According to DFT-r2SCAN, orthorhombic Al₁₀Ge₂O₁₉ (Cmc2₁) has a static permittivity of 7.3.